Simulation summary

AlCuW (No. 74) by r2SCAN meta-GGA => cell volume 160.0 Å³, number of formula units Z 4, volume per atom 13.34 Å³